Simulation summary

Formula & Symmetry & Case & Functional & Remark & Result \\
\hline
interface of La$_{0.5}$Y$_{0.5}$LuO$_3$ with SrHfO$_3$ on a (001) BaSnO$_3$ substrate & - & - & a dielectric-dependent hybrid + spin-orbit coupling & - & ΔE$_v$ (La$_{0.5}$Y$_{0.5}$LuO$_3$ relative to SrHfO$_3$) 0.877 eV; calculated band gap of La$_{0.5}$Y$_{0.5}$LuO$_3$ 6.418 eV; calculated band gap of SrHfO$_3$ 6.383 eV \\
Na$_2$ThAs$_2$ & P-3m1 & - & PBEsol & without LO-TO splitting & maximum zone-center phonon frequency (no LO-TO splitting) 199 1/cm \\
NpH3 & P-3m1 & - & MACE-MPA-0 (machine-learned potential) & doubtful & V/N 9.9 Å^3/atom \\
FrPbF$_3$ & R3c & neutral fluorine vacancy defect (Vac$_\text{F}$), 30-atom cell & HSE06 & - & calculated maximum bandgap in the neighbourhood of the Fermi energy 2.111 eV; calculated E$_{LUMO}$ − E$_{HOMO}$ 1.055 eV; net spin magnetic moment per cell 1 Bohr magnetons; largest single-site spin moment (m$_{max}$) 0.255 Bohr magnetons \\